At the DFT (r2SCAN) level, LaYS2 [R-3m] shows a unit cell volume (hexagonal axes) of 278.7 Å³ and a number of atoms in the cell of 12.
At the DFT (r2SCAN) level, Mg2RhGa [P63/mmc] shows a unit cell volume (8 atoms) of 139.8 Å³.
At the r²SCAN+rVV10 level, Sb2O3 [Pccn, #56] shows a unit cell volume (Z = 4) of 325.8 Å³.
According to hybrid DFT (HSE06), LaY3Hf3 [Amm2, #38] has a unit cell volume of 807.5 Å³ and a number of formula units Z of 4.
At the RPBE level, cubic Heusler Ni2MnGa shows a unit cell volume (Z = 4) of 201.9 Å³ and a volume per atom of 12.62 Å³.
At the DFT-LDA level, SiC [P-6m2, #187] shows a unit cell volume of 52.29 Å³ and a number of formula units Z of 2.
At the HISS level, MnPdNi2 [P4/mmm, #123] shows a unit cell volume of 55.71 Å³ and a number of atoms in the cell of 4.
At the DFT (PBEsol) level, SnPbS2 [P4/mmm] shows a unit cell volume of 98.52 Å³ and a number of formula units Z of 1.
At the DFT (r2SCAN) level, Ta7Co6 [R-3m] shows a unit cell volume (hexagonal axes) of 549.2 Å³ and a number of formula units Z of 3.
According to DFT (PBEsol), NaTaN2 [I-42d, #122] has a unit cell volume (16 atoms) of 248.5 Å³.
At the r²SCAN+rVV10 level, monoclinic Ga2S3 [Cc, #9] shows a unit cell volume of 428.6 Å³, a number of atoms in the cell of 20 and a volume per atom of 21.43 Å³.
According to DFT (r2SCAN), YGa2Al3N6 [P3m1] has a unit cell volume of 142.5 Å³ and a number of formula units Z of 1.
According to DFT (PBEsol), Ti2RuCu [P4mm] has a unit cell volume of 56.25 Å³ and a number of atoms in the cell of 4.
According to hybrid DFT (HSE06), SrCa7Sn16O40 [Fmm2] has a unit cell volume (256 atoms) of 3653 Å³.
At the DFT-LDA level, Pb5C4Ge [Imm2] shows a unit cell volume (20 atoms) of 381.7 Å³ and a volume per atom of 19.08 Å³.
According to DFT (r2SCAN), CsTa14Nb4W4As4 [P4/mmm, #123] has a unit cell volume of 537.8 Å³ and a number of atoms in the cell of 27.